Calculated properties

Q: What does mBEEF give for a neutral H interstitial in KVS2O8 (C2/m) (36-atom cell, from the pure elements) (remark: doubtful: it includes the strain energy of another functional's geometry)?
A: The defect formation enthalpy ΔH_f is 0.75 eV.

Task: estimate the DFT (LDA) result for a neutral missing scandium atom in Sc3SnO (Pm-3m, cubic) (relative to the pure elements, supercell of 35 atoms) (remark: doubtful: it includes the strain energy of another functional's geometry).
Answer: defect formation enthalpy ΔH_f 0.89 eV

Task: estimate the PET-OMAD-S (machine-learned potential) result for a neutral missing germanium atom (3-fold site) in SnGe6S3Te4 (Cm, monoclinic) (relative to the pure elements, supercell of 28 atoms).
Answer: defect formation enthalpy ΔH_f 0.17 eV

Task: estimate the r2SCAN+SOC result for a neutral missing carbon atom in Ti3AuC (Pm-3m, cubic) (relative to the pure elements, supercell of 40 atoms) (remark: doubtful).
Answer: defect formation enthalpy ΔH_f 2.87 eV